First-principles data

Q: What does r2SCAN give for Mg₃In₂Ga₂ (C2/m, monoclinic)?
A: The nearest neighbours (Mg–Ga) is 2.90 Å and the nearest neighbours (In–Ga) is 3.00 Å.

Q: What does r2SCAN give for La₄CuAg₃ (P4/mmm, tetragonal)?
A: The nearest neighbours (La–Cu) is 3.17 Å and the nearest neighbours (La–Ag) is 3.29 Å.

Q: What does r2SCAN give for CeYS₃ (Pnma, orthorhombic)?
A: The nearest neighbours (Y–S) is 2.75 Å and the nearest neighbours (Ce–S) is 2.83 Å.

Task: estimate the r2SCAN result for PrPt₄In (F4̄3m, cubic).
Answer: nearest neighbours (Pt–Pt) 2.70 Å, nearest neighbours (Pr–Pt) 3.18 Å and nearest neighbours (Pt–In) 3.18 Å

Q: What does r2SCAN give for FeHf₅Te₃ (Pnma, orthorhombic)?
A: The nearest neighbours (Fe–Hf) is 2.58 Å and the nearest neighbours (Hf–Te) is 2.89 Å.

Q: What does r2SCAN give for BaV(BF₄)F₆ (Pnma, orthorhombic)?
A: The nearest neighbours (B–F) is 1.40 Å, the nearest neighbours (V–F) is 1.74 Å and the nearest neighbours (Ba–F) is 2.62 Å.

Task: estimate the r²SCAN+rVV10 result for Ca₃EuSb₂O (I4mm, tetragonal).
Answer: nearest neighbours (Ca–O) 2.35 Å, nearest neighbours (Eu–O) 2.88 Å, nearest neighbours (Eu–Sb) 3.21 Å and nearest neighbours (Ca–Sb) 3.24 Å

Task: estimate the r2SCAN result for Mg₂Rh₄Ga₃ (C2/m, monoclinic).
Answer: nearest neighbours (Rh–Ga) 2.47 Å and nearest neighbours (Mg–Rh) 2.63 Å

Task: estimate the r2SCAN result for ScPt₂Sn (P6₃/mmc, hexagonal).
Answer: nearest neighbours (Pt–Sn) 2.69 Å and nearest neighbours (Sc–Pt) 2.92 Å

Task: estimate the r2SCAN result for V2CrMn3 (P4/mmm).
Answer: nearest neighbours (V–Mn) 2.58 Å and nearest neighbours (Cr–Mn) 2.63 Å

Task: estimate the r2SCAN result for ordered Hf₀.₂₅Zr₀.₇₅Zn (P4/mmm, tetragonal).
Answer: nearest neighbours (Hf–Zn) 2.84 Å and nearest neighbours (Zr–Zn) 2.87 Å

Task: estimate the r²SCAN+rVV10 result for Ba2AuPaS5 (Cmc21).
Answer: nearest neighbours (Au–S) 2.41 Å, nearest neighbours (Pa–S) 2.57 Å and nearest neighbours (Ba–S) 3.02 Å

Q: What does r2SCAN give for Ti6Nb2V (C2/m)?
A: The nearest neighbours (Ti–V) is 2.72 Å, the nearest neighbours (Ti–Nb) is 2.77 Å, the nearest neighbours (Ti–Ti) is 2.79 Å and the nearest neighbours (Nb–Nb) is 2.81 Å.

Task: estimate the r2SCAN result for Y5Sc4Ir4 (I4/m).
Answer: nearest neighbours (Sc–Ir) 2.66 Å and nearest neighbours (Y–Ir) 2.93 Å

Task: estimate the r²SCAN+U result for Na₃Ag₃CuCl₈ (C2/m, monoclinic).
Answer: nearest neighbours (Cu–Cl) 2.33 Å, nearest neighbours (Ag–Cl) 2.70 Å and nearest neighbours (Na–Cl) 2.74 Å

Task: estimate the r²SCAN+rVV10 result for C₂H₁₄Cl₂CuN₁₀O₁₄ (P1̄, triclinic).
Answer: nearest neighbours (Cu–N) 1.98 Å